Crystal & Symmetry & Functional & Real part of the dielectric function at 633 nm & Imaginary part of the dielectric function at 633 nm \\
\hline
ZrNiIn2 & Cmcm & DFT-r2SCAN & 2.1 & 20 \\
AgZn$_{5}$Al$_{4}$ & C2/m & DFT-r2SCAN & -28 & 19 \\
Ti$_{3}$PdO & I4/mcm & DFT-r2SCAN & -0.32 & 17 \\
Nb$_{2}$PtSe$_{4}$S$_{2}$ & C2/m & r2SCAN+rVV10 & 12 & 6.9 \\
BaCu3 & P63/mmc & DFT-r2SCAN & -6.8 & 8.2 \\
La$_{5}$Ru$_{2}$Bi & I4/mcm & DFT-r2SCAN & 4.1 & 19 \\
TiCoIn & Cmcm & DFT-r2SCAN & 8.9 & 32 \\
La$_{2}$AgBi & P4/mmm & r2SCAN+rVV10 & 2.1 & 13 \\
Hf$_{4}$IrSi & P4/mcc & DFT-r2SCAN & -1.9 & 20 \\
MgPd4Au & Cmmm & DFT-r2SCAN & -8.2 & 17 \\
Y$_{2}$AuC & P6$_{3}$/mmc & DFT-r2SCAN & 12 & 15 \\
BaZn3Al4 & P4/mmm & DFT-r2SCAN & 0.00 & 29 \\
AgAu3Si & Amm2 & DFT-r2SCAN & -13 & 19 \\
TiTe & P63/mmc & DFT-r2SCAN & 4.3 & 8.3 \\
PtCu$_{4}$Zn$_{5}$ & P4/mmm & DFT-r2SCAN & -17 & 6.4 \\
LaAl$_{4}$ & I4/mmm & DFT-r2SCAN & -3.1 & 26 \\
Ca$_{2}$MgZnBi$_{4}$ & I$\bar{4}$m2 & r2SCAN+rVV10 & 13 & 8.9 \\
SrY$_{2}$Ag$_{3}$ & P4/mmm & DFT-r2SCAN & -3.2 & 5.0 \\
Ba$_{2}$RhGa$_{2}$ & C2/m & DFT-r2SCAN & -3.9 & 15 \\
TiPd6In5 & Cmmm & DFT-r2SCAN & -9.4 & 20 \\
La$_{2}$Rh$_{3}$PdSb$_{4}$ & P$\bar{4}$m2 & DFT-r2SCAN & 2.5 & 11 \\
CeNiRu$_{2}$B$_{2}$ & Cmmm & DFT-r2SCAN & 3.2 & 27 \\
V$_{4}$MoAl & P4/mmm & DFT-r2SCAN & -4.8 & 29 \\
Ni21Zn2B20 & I4/mmm & DFT-r2SCAN & 5.9 & 14 \\
La$_{2}$Pt$_{4}$AgAs$_{3}$ & P$\bar{4}$m2 & DFT-r2SCAN & 5.7 & 15 \\
CaAg11Al & C2/m & DFT-r2SCAN & -18 & 8.4 \\
IrPt$_{3}$Sn$_{4}$ & P2/m & DFT-r2SCAN & -8.1 & 12 \\
Pt$_{4}$AuZn$_{5}$ & P4/mmm & DFT-r2SCAN & -8.3 & 12 \\
Pd$_{4}$Pt$_{2}$Cu$_{3}$ & C2/m & DFT-r2SCAN & -11 & 20 \\
La$_{3}$Pt$_{8}$Au & R3m & DFT-r2SCAN & 2.5 & 20 \\
La$_{4}$Zn$_{3}$Si & P4/mmm & DFT-r2SCAN & -3.4 & 22 \\
Ti$_{2}$IrCu & Cmcm & DFT-r2SCAN & -3.1 & 19 \\